Simulation summary

Crystal & Space group & Case & Functional & Remark & Theoretical band gap [eV] & measured \\
\hline
Sr2AuO2Cl & R-3m & - & DFT-HSE06 & - & 3.90 & - \\
Ag$_{5}$Y$_{4}$Ca & P4/mmm, no. 123 & - & DFT-r2SCAN & - & 0.00 & - \\
SnCa$_{2}$Se$_{4}$ & Pbam, no. 55 & - & DFT-HSE06 & - & 0.82 & - \\
LaCuOTe & P4/nmm & - & PBEsol+U & - & 1.49 & band gap = 2.4 eV (indirect) \\
Os$_{5}$Ti$_{4}$Si & P4/mmm, no. 123 & - & DFT-PBEsol & - & 0.00 & - \\
Ho3ONSe2 & C2/m & - & DFT-HSE06 & 4f levels left out & 2.95 & - \\
NH$_{4}$Gd(C$_{2}$O$_{4}$)$_{2}$·H$_{2}$O & P2/c, no. 13 & - & DFT-HSE06 & - & 4.90 & - \\
AuLiZr$_{2}$ & P4/mmm, no. 123 & at the lattice parameters of Zr$_{2}$PdAu & DFT-PBEsol & - & 0.00 & - \\
In$_{2}$SiTe$_{6}$ & C2/c, no. 15 & - & DD-RSH-CAM with spin-orbit coupling & - & 1.34 & - \\
C$_{9}$H$_{6}$O$_{2}$ & P$\bar{1}$, no. 2 & - & DFT-HSE06 & - & 3.58 & - \\
SrCo$_{2}$As$_{2}$O$_{8}$ & P$\bar{1}$, no. 2 & - & DFT-HSE06 & - & 4.06 & - \\
PdAg$_{5}$ & P$\bar{6}$2m, no. 189 & at the lattice parameters of Ag$_{5}$In & r²SCAN+rVV10 & - & 0.00 & - \\
RuCr$_{3}$Sr$_{8}$O$_{16}$ & I422, no. 97 & - & DFT-HSE06 & - & 1.86 & - \\
Na2LaBiTeS3 & Pm & +0.5% uniaxial strain along [001] & DFT (LDA) & - & 1.69 & - \\
NiRbCsC$_{2}$ & P$\bar{6}$m2, no. 187 & at the lattice parameters of CsRbPtC$_{2}$ & MS0 & - & 1.10 & - \\
InCl$_{2}$ (indium(II) chloride) & Pnna, no. 52 & - & r²SCANh & - & 3.77 & - \\